We ran r²SCAN+rVV10 shifted to the HSE06 gap on K2P3 [Fmmm] and found that its calculated absorption threshold measured from the band-gap energy is 0.41 eV, its direct absorption onset at α = 10 μm⁻¹ is 2.11 eV, its absorption coefficient at 589 nm from direct transitions is 9.9 per μm and its ideal solar cell efficiency for a 0.5 μm thick absorber with direct absorption only is 20.9 %.